Calculated properties

crystal	symmetry	method	remark	result
CsYCdTe3	Cmcm	r²SCAN+rVV10	-	net magnetic moment 0.00 μB/formula unit
GdLuAl2O6	Pmn2_1	r2SCAN meta-GGA	the magnetic order is undecided	net magnetic moment 7.0 μB/formula unit
RbOsHBr6	P1	r²SCAN+rVV10	-	total magnetic moment per formula unit 0.00 Bohr magnetons
Sc2SbTe	Pmma	r²SCAN+rVV10	-	magnetic moment per formula unit 0.00 μB
RbAu3Te2	P-3m1	r²SCAN+rVV10	-	total spin moment per formula unit 0.00 μB
CaZrO3	R3c	r2SCAN meta-GGA	-	magnetic moment 0.00 μB/formula unit
AlNbMoO7	P2_1	HSE06+D3	-	total spin moment per formula unit 0.00 μB
FeIrPd2	P4/mmm	r2SCAN meta-GGA	-	net moment 0.00 μB/formula unit
SrCu2O3	Cmmm	r2SCAN meta-GGA	-	total spin moment per formula unit 0.00 μB
Ba2Mn2O5	Pbam	r²SCAN+U	-	magnetic moment 0.00 μB per formula unit
MnZn4	Im-3m	DFT (PBEsol)	not the ground state	total magnetic moment per formula unit 0.00 Bohr magnetons
rhombohedral perovskite LaNiO3	-	AM05	-	magnetic moment per formula unit 0.00 μB
Cu2Se	P42_12	r²SCAN+rVV10	-	total spin moment 0.00 μB per formula unit
Ba2NiGe2O7	P-42_1m	HSE06 hybrid DFT	another spin order may be lower	magnetic moment 2.00 μB per formula unit
LuPt2Si	Pnma	r2SCAN meta-GGA	-	total magnetic moment 0.00 μB per formula unit
Rb3Hg2F7	I4/mmm	r2SCAN meta-GGA	-	net moment per formula unit 0.00 μB
Pt2GeP2S	P2_1	HSE06 hybrid DFT	-	total magnetic moment per formula unit 0.00 μB
SrN2	I4/mmm	r²SCAN+rVV10	-	net moment 0.00 μB/formula unit
FeAl	Pnma	PBEsol+SOC	another spin order may be lower	net moment 1.81 μB/formula unit
TiGeO3	R-3	r²SCANh	-	total magnetic moment per formula unit 0.00 Bohr magnetons
CdCr2Se4 spinel	-	DFT-LDA	-	total spin moment per formula unit 5.99 μB
Y2AgCuO4	P2/c	r2SCAN meta-GGA	-	magnetic moment 0.00 μB per formula unit
LuFeZn4	F-43m	HISS	doubtful: the run may have ended in a false, metastable or unconverged electronic or spin state; another spin order may be lower	total spin moment 1.39 μB per formula unit
MgAs2O4	P4_2/mbc	r²SCAN+U	-	total spin moment 0.00 μB per formula unit
CsHgSb	P-6m2	HSEsol	-	magnetic moment 0.00 μB per formula unit
ZrNbFe3Rh	R3m	r2SCAN meta-GGA	-	total magnetic moment 0.00 μB per formula unit
KAgRuCl6	P312	PBEsol+SOC	another spin order may be lower	net moment per formula unit 1.99 μB
InRh2I7	Fdd2	r²SCAN+rVV10	-	total magnetic moment 0.00 μB per formula unit
PbCu2O2	C2/c	r²SCANh	-	total magnetic moment 0.00 μB per formula unit
Ga4NbO8	C2/m	r2SCAN meta-GGA	-	total magnetic moment per formula unit 0.00 Bohr magnetons
Co5Pt4Ni	P3m1	MS-B86bl	another spin order may be lower	magnetic moment per formula unit 11.26 μB
Sb4Te3Se3	R3m	r²SCAN+rVV10	-	magnetic moment per formula unit 0.00 μB